Calculations on Y<sub>6</sub>BeI<sub>12</sub> (space group #148) with a learned potential, harmonic, at constant volume, on a structure that the potential relaxed and DFT didn't yield a MLIP harmonic C<sub>V</sub>(298 K) of 456 J/(mol K). With PBEsol+DMFT, we obtain for BiVSe<sub>4</sub> (space group #12) (in the BiTaSe<sub>4</sub> lattice) a Sommerfeld constant of 8.046 mJ/(mol K²). With r2SCAN, we obtain for CaCu<sub>2</sub>GaAl (space group #44) an energy above the hull (EAH) of 98 meV/atom, a cohesive energy of 3.54 eV per atom, a density of states at the Fermi level of 0.45 per eV per atom, a band-structure Sommerfeld coefficient γ<sub>band</sub> of 5.25 mJ/(mol K²) and a volumetric mass density of 5.01 g/cm3. With r2SCAN, we obtain for RhCuAl<sub>2</sub> (space group #123) an energy above the hull (EAH) of 63 meV/atom, a cohesive energy of 4.82 eV per atom, a density of states at the Fermi level of 0.33 per eV per atom, a band-structure Sommerfeld coefficient γ<sub>band</sub> of 3.12 mJ/(mol K²) and a volumetric mass density of 6.98 g/cm3.